Simulation summary

- SrFe(SO<sub>4</sub>)<sub>2</sub> (No. 2): r2SCAN+U unit cell volume (12 atoms) 153.2 Å³